Task: estimate the r2SCAN meta-GGA result for ZnSnF<sub>6</sub> (R-3).
Answer: formation energy -2.69 eV per atom

Q: What does HSE06 hybrid DFT give for Ba4P3 (Pbam)?
A: The calculated band gap is 1.36 eV.

Q: What does r2SCAN meta-GGA give for NaBiSn<sub>2</sub>S<sub>4</sub> (Fmm2)?
A: The sunlight absorbed by an opaque piece is 58 %, the daylight through a 10 nm film is 28 %, the width of hyperbolic range is 0.00 eV and the mean interband ε2 from 800 to 2500 nm is 6.7.

Task: estimate the r2SCAN meta-GGA result for CrMnIrNi (Pmmm) (remark: not the ground state; doubtful).
Answer: transverse speed of sound in a polycrystal 3.620 km/s and elastic Debye temperature 529.3 K

Q: What does r2SCAN meta-GGA give for Be<sub>2</sub>GeSiN<sub>4</sub> (I-4) (at 600 K)?
A: The lattice thermal conductivity is 36 W/(m K), the isotopically pure lattice thermal conductivity is 39 W/(m K), the lattice thermal conductivity in 100 nm grains is 20 W/(m K), the lattice thermal diffusivity is 9.2 mm²/s, the isochoric heat capacity is 3.96 MJ/(m³ K) and the heat capacity weighted anharmonic linewidth percent of frequency is 0.58.

Task: estimate the r²SCAN+rVV10 result for Cs2RbK3H6 (No. 12).
Answer: electron effective mass 0.58 electron masses

Q: What does DFT (PBEsol) give for RbScSeS (Pc) (2 + 2 superlattice)?
A: The volume is 25.1 Å³ per atom.

Task: estimate the r2SCAN meta-GGA result for Sc<sub>2</sub>CoIn (P4/mmm).
Answer: magnetisation 0.15 T and spin polarisation at Fermi level -9 %